DFT results

## tetragonal strontium zinc aluminum silicide SrZn₂AlSi (No. 107), neutral Si vacancy, 25-atom cell, from the pure elements
OFR2 results
remark: doubtful: it includes the strain energy of another functional's geometry
formation enthalpy: 1.83 eV

## trigonal Cd₂TeSe (No. 156)
r2SCAN+SOC results
remark: The undoped crystal's own electrons and holes change the coefficient by 10 μV/K or more up to 10¹⁸ per cm³ at 600 K and up to 10¹⁹ at 900 K, and the second set's often at heavier doping and lower temperature too. Those values, of which some even have their sign reversed, hang on the gap, and on giving electrons and holes the same relaxation time. r2SCAN usually makes a gap too narrow. HSE06 gives these bands a gap of 0.78 eV
thermopower S (undoped, T = 300 K): -415 uV/K
thermopower S (undoped, T = 600 K): -244 uV/K
thermopower S (undoped, T = 900 K): -182 uV/K

## monoclinic cesium titanium iodide CsTiI₃ (No. 15)
r2SCAN+U+rVV10 results
mean-field ordering temperature: 323 K
Weiss temperature: -297 K
magnon energy bandwidth: 87 meV
maximum magnon velocity: 45 km/s
minimum magnon velocity v_min: 4.3 km/s

## orthorhombic Cu₃AsS₄
r2SCAN results
average phonon frequency of the Cu atoms: 121 cm^-1
average phonon frequency of the As atoms: 196 cm^-1
average phonon frequency of the S atoms: 259 cm^-1

## orthorhombic Sn₂F₃Br (No. 63)
rVV10 results
lowest ω_opt(Γ) (< 0 if imaginary): 14.04 cm^-1

## orthorhombic Gd₂GeB₂O₈ (No. 60), (100) face
r2SCAN results
surface ionisation energy: 7.04 eV

## ZnₓMg₁₋ₓAl₂O₄ (x = 0.125) (No. 227), random-alloy phase
r2SCAN results
heat of formation: -3.21 eV atom⁻¹

## orthorhombic cesium yttrium cadmium fluoride CsYCdF₆ (No. 74)
r2SCAN results
electron DOS mass m_de: 0.59 m_0
effective DOS N_c (T = 300 K): 1.1e+19 per cm³
energy separation between the two lowest conduction bands: 2.24 eV
hole effective mass m_h*: 2.8 m_0
m*_DOS,h: 4.3 m_0
valence band effective density of states N_v at 300 K: 2.2e+20 per cm³

## hexagonal intermetallic YPdIn (No. 189), (112̄1) face, top layer PdIn, then Y
r2SCAN results
work function: 4.05 eV

## Sc3AgC (R-3c)
r2SCAN results
magnetic moment per atom: 0.12 μB per atom

## orthorhombic intermetallic Hf₂Cu₂Ga₃ (No. 63), (010) face
r2SCAN results
specific surface energy: 1.78 J/m²

## Mg4Se3S (R3m)
r2SCAN+rVV10 results
convex hull distance ΔE_hull: 39 meV/atom
cohesive energy per atom: 3.80 eV atom⁻¹
density ρ: 3.03 g/cm³